First-principles data

| crystal | symmetry | case | functional | remark | result |
|---|---|---|---|---|---|
| Al4 Ba1 O7 | Pmn21 | - | r2SCAN meta-GGA | - | elastic tensor component C11 108 GPa; elastic tensor component C12 22.3 GPa; elastic tensor component C13 12.6 GPa; elastic tensor component C22 106 GPa; elastic tensor component C23 14.9 GPa; elastic tensor component C33 109 GPa |
| Ac1 O6 Pu1 Sc1 | P-31c | - | r2SCAN meta-GGA | - | energy above the hull (EAH) 41 meV atom⁻¹; cohesive energy per atom 6.41 eV per atom; density 7.22 g/cm³; E_form (SOC) -3.357 eV per atom |
| Mg1 Sc1 Zn4 | F-43m | - | r2SCAN meta-GGA | - | Sc-3d N(E_F) per eV per Sc atom 0.91; Zn-3d N(E_F) per eV per Zn atom 0.008 |
| 2D heterostructure SnSb2Te4/PtSeTe | - | - | HSE06 with r²SCAN's spin-orbit shift | - | calculated band gap of PtSeTe 1.13 eV; calculated band gap of SnSb2Te4 0.585 eV |
| Ag2 Al1 Mg1 Zn1 | P3m1 | - | r2SCAN meta-GGA | - | Drude plasma energy ħΩ_p 6.69 eV; RMS Fermi velocity 11.2 ×10⁵ m/s; ρ·λ 12.5 ×10⁻¹⁶ Ω m²; lowest plasma frequency ω_p 6.67 eV; maximum plasma frequency 6.73 eV; ρλ product along the best axis 12.1 ×10⁻¹⁶ Ω m² |
| (ClF2)(BF4) | P21/c | - | r²SCAN+rVV10 shifted to the HSE06 gap | - | refractive index n at 10° from [100] (λ = 589 nm) 1.43; refractive index at 589 nm for light polarized along b 1.49; refractive index n for 589 nm light polarised almost normal to the a–b plane 1.63 |
| C3 Ru1 Sc2 W1 | Cm | - | r2SCAN meta-GGA | - | shear modulus G 107 GPa; Young's modulus (Y) 267 GPa; Poisson's ratio σ 0.26; density 7.57 g/cm³; bulk modulus of elasticity 174 GPa; universal elastic anisotropy (A_U) 0.48 |
| I2 K1 Tl1 | R3m | +4.5% uniaxial deformation along [11-20] | SG4 | without LO-TO splitting | highest optical phonon frequency at Γ 102 cm-1 |